Calculated properties

monoclinic ordered Ba0.5Sr0.5Sb in Cm was studied in r2SCAN+rVV10, where its mean Bader basin volume V_Bader of Ba equals 29.4 Å³, its mean Bader basin volume V_Bader of Sr equals 22.4 Å³ and its mean Bader basin volume V_Bader of Sb equals 48.5 Å³.